{"formula": "AgMgGaTe3", "sg": "No. 8", "xc": "r²SCAN", "calculated density [g cm⁻³]": 5.08, "decomposition energy ΔEd (compound minus competing phases) [meV atom⁻¹]": 29, "cohesive energy (E_coh) [eV/atom]": 2.92}
{"formula": "Pt5Cd", "sg": "P4/mmm", "xc": "r²SCAN", "calculated density [g cm⁻³]": 19.01, "cohesive energy (E_coh) [eV/atom]": 5.03, "electronic density of states at the Fermi level N(EF) [per eV per atom]": 0.989}